crystal, symmetry, functional, remark, result
NaFeI₄, "I4̄, no. 82", MACE-MPA-0 (machine-learned potential), not the ground state; doubtful: it relaxed to a cell whose proportions differ from the given one's by over 8%, C44 3.61 GPa; Poisson's ratio (Voigt–Reuss–Hill average) 0.277; longitudinal wave speed c_L in a polycrystal 1.645 km/s; polycrystalline shear wave velocity 0.914 km/s; θ_D from elastic constants 83.42 K
MgCdZnS₃, "P6₃mc, no. 186", PET-OMAD-S (machine-learned potential), -, C44 16.83 GPa; Poisson's ratio (Voigt–Reuss–Hill average) 0.352; longitudinal wave speed c_L in a polycrystal 4.892 km/s; polycrystalline shear wave velocity 2.337 km/s; θ_D from elastic constants 278.8 K
Rh₂CuAl₂, "P3m1, no. 156", PET-OMat-S (machine-learned potential), -, C44 31.50 GPa; Poisson's ratio (Voigt–Reuss–Hill average) 0.347; longitudinal wave speed c_L in a polycrystal 5.453 km/s; polycrystalline shear wave velocity 2.639 km/s; θ_D from elastic constants 356.3 K
TaIr2Ga, I4/mmm, MACE-MPA-0 (machine-learned potential), -, C44 89.14 GPa; Poisson's ratio (Voigt–Reuss–Hill average) 0.339; longitudinal wave speed c_L in a polycrystal 4.888 km/s; polycrystalline shear wave velocity 2.411 km/s; θ_D from elastic constants 325.5 K
Ag6Cu, R-3m, EAM (force field), -, C44 28.25 GPa; Poisson's ratio (Voigt–Reuss–Hill average) 0.366; longitudinal wave speed c_L in a polycrystal 3.850 km/s; polycrystalline shear wave velocity 1.769 km/s; θ_D from elastic constants 233.7 K
Li₃Zn, "Fm3̄m, no. 225", DFT (PBEsol), -, C44 22.04 GPa; Poisson's ratio (Voigt–Reuss–Hill average) 0.334
CdPbAs₂, "I4̄2d, no. 122", PET-MAD-S 1.6 (machine-learned potential), -, C44 27.14 GPa; highest Γ-point phonon frequency of the simulation cell 200.7 cm^-1; Poisson's ratio (Voigt–Reuss–Hill average) 0.326; longitudinal wave speed c_L in a polycrystal 3.409 km/s; polycrystalline shear wave velocity 1.731 km/s; θ_D from elastic constants 186.2 K
Fe₇Si, "I4/mmm, no. 139", PET-OMat-S (machine-learned potential), -, C44 125.1 GPa; Poisson's ratio (Voigt–Reuss–Hill average) 0.274; longitudinal wave speed c_L in a polycrystal 5.864 km/s; polycrystalline shear wave velocity 3.271 km/s; θ_D from elastic constants 484.3 K
PbSi₄C₅, "R3m, no. 160", PET-OMat-S+D3(BJ) (machine-learned potential), -, C44 107.0 GPa; Poisson's ratio (Voigt–Reuss–Hill average) 0.198; longitudinal wave speed c_L in a polycrystal 8.139 km/s; polycrystalline shear wave velocity 4.997 km/s; θ_D from elastic constants 724.3 K
Gd₂Cu₂GeSn, "P6̄m2, no. 187", hybrid DFT (HSE06), -, C44 58.85 GPa; highest spin moment of any atom 7.131 Bohr magnetons; Poisson's ratio (Voigt–Reuss–Hill average) 0.228; longitudinal wave speed c_L in a polycrystal 4.306 km/s; polycrystalline shear wave velocity 2.557 km/s; θ_D from elastic constants 304.4 K
Rh₅Mn, "P3̄m1, no. 164", SevenNet-l3i5 (machine-learned potential), -, C44 85.20 GPa; Poisson's ratio (Voigt–Reuss–Hill average) 0.296; longitudinal wave speed c_L in a polycrystal 5.122 km/s; polycrystalline shear wave velocity 2.757 km/s; θ_D from elastic constants 380.7 K
WNi₂Al, "P4/mmm, no. 123", MACE-MPA-0 (machine-learned potential), -, C44 145.4 GPa; Poisson's ratio (Voigt–Reuss–Hill average) 0.318; longitudinal wave speed c_L in a polycrystal 5.771 km/s; polycrystalline shear wave velocity 2.983 km/s; θ_D from elastic constants 427.1 K